Compound	Symmetry	Method	Result
TaNbMn2	P4/mmm, no. 123	r2SCAN	E_coh 5.27 eV atom⁻¹; D(EF) 0.27 per eV per atom; bare electronic specific heat coefficient γ 2.56 mJ/(mol K²); density 11.25 g cm⁻³; energy of formation including the spin-orbit interaction -0.061 eV atom⁻¹
CeYbSe3	Cmcm	r2SCAN+rVV10	E_coh 5.02 eV atom⁻¹; D(EF) 1.63 per eV per atom; bare electronic specific heat coefficient γ 19.25 mJ/(mol K²); density 6.99 g cm⁻³
ZrPdGa2	Cmcm, no. 63	r2SCAN	E_coh 4.59 eV atom⁻¹; D(EF) 0.46 per eV per atom; bare electronic specific heat coefficient γ 4.36 mJ/(mol K²); density 8.38 g cm⁻³
VCr3Al2	P4mm, no. 99	r2SCAN	E_coh 3.89 eV atom⁻¹; D(EF) 0.46 per eV per atom; bare electronic specific heat coefficient γ 6.54 mJ/(mol K²); density 5.29 g cm⁻³
Nb4Mn3Fe	Pmmm	r2SCAN	E_coh 4.97 eV atom⁻¹; D(EF) 0.49 per eV per atom; bare electronic specific heat coefficient γ 9.20 mJ/(mol K²); density 8.61 g cm⁻³
CaIn4Ga2	P4/nbm, no. 125	r2SCAN	E_coh 2.75 eV atom⁻¹; D(EF) 0.29 per eV per atom; bare electronic specific heat coefficient γ 4.83 mJ/(mol K²); density 6.16 g cm⁻³
BaSrCu3CmO7	Pmm2, no. 25	r2SCAN	E_coh 5.01 eV atom⁻¹; D(EF) 0.28 per eV per atom; bare electronic specific heat coefficient γ 0.81 ×10⁻⁴ k_B/K per atom; density 7.54 g cm⁻³; total magnetic moment 0.00 μB per formula unit; energy of formation including the spin-orbit interaction -1.998 eV atom⁻¹
Yb2Sn	P63/mmc, no. 194	r2SCAN	E_coh 3.17 eV atom⁻¹; D(EF) 0.73 per eV per atom; bare electronic specific heat coefficient γ 5.19 mJ/(mol K²); density 9.19 g cm⁻³; energy of formation including the spin-orbit interaction -0.722 eV atom⁻¹
OsOI2Cl	C2/m, no. 12	r2SCAN+rVV10	E_coh 3.59 eV atom⁻¹; D(EF) 0.63 per eV per atom; bare electronic specific heat coefficient γ 7.45 mJ/(mol K²); density 6.49 g cm⁻³; energy of formation including the spin-orbit interaction -0.478 eV atom⁻¹
In4Sn	C2/m, no. 12	r2SCAN	E_coh 2.53 eV atom⁻¹; D(EF) 0.43 per eV per atom; bare electronic specific heat coefficient γ 5.05 mJ/(mol K²); density 7.20 g cm⁻³; energy of formation including the spin-orbit interaction 0.045 eV atom⁻¹
CeUPo4	Imm2	r2SCAN+rVV10	E_coh 4.32 eV atom⁻¹; D(EF) 0.61 per eV per atom; bare electronic specific heat coefficient γ 8.58 mJ/(mol K²); density 9.67 g cm⁻³; energy of formation including the spin-orbit interaction -0.859 eV atom⁻¹
PuCI	C2/m, no. 12	r2SCAN+rVV10	E_coh 5.17 eV atom⁻¹; D(EF) 0.19 per eV per atom; bare electronic specific heat coefficient γ 1.38 mJ/(mol K²); density 8.66 g cm⁻³; energy of formation including the spin-orbit interaction -0.878 eV atom⁻¹
ZnIn5Ga	C2/c, no. 15	r2SCAN	E_coh 2.26 eV atom⁻¹; D(EF) 0.40 per eV per atom; bare electronic specific heat coefficient γ 6.58 mJ/(mol K²); density 7.01 g cm⁻³